DFT results

When lanthanum on the strontium site in ZrSrBaO<sub>4</sub> (space group P-42<sub>1</sub>m, #113) is calculated with the study of a defect (r²SCAN, against HSE06's band edges), the defect's formation energy in mid-gap, under the growth that favours it is -1.90 eV.

When a copper interstitial defect in α-quartz SiO<sub>2</sub> is calculated with the study of a defect (r²SCAN, against HSE06's band edges), the defect's formation energy in mid-gap, under the growth that favours it is 2.28 eV and the mid-gap cost of interstitial Cu from its element is 2.28 eV.